Computed values

cubic potassium hexafluoroantimonate (Fm-3m) by MACE-MPA-0 (machine-learned potential) → unit cell volume 797.3 Å³, number of formula units Z 4
tetragonal Ta2Mo (P4/mmm) by r2SCAN+D3(BJ)-ATM → unit cell volume (Z = 2) 101.9 Å³
trigonal PtAg2 (P-3m1) by r2SCAN → unit cell volume (3 atoms) 48.95 Å³
trigonal Fr3Cl2F (P-3m1) by r2SCAN+rVV10 → unit cell volume 227.2 Å³, number of atoms in the cell 6
tetragonal YLuBiO2 (I4mm) by optPBE-vdW → unit cell volume 200.2 Å³, number of formula units Z 2, volume per atom 20.02 Å³
tetragonal TiMnNi2Sb2 (I-42d) by PBE → unit cell volume 420.2 Å³, number of atoms in the cell 24
orthorhombic ScInGaAl (Pmmm) by SevenNet-l3i5 (machine-learned potential) → unit cell volume 77.17 Å³, number of atoms in the cell 4
Pd3ThS4 (Pm-3n) by r2SCAN → unit cell volume (16 atoms) 304.8 Å³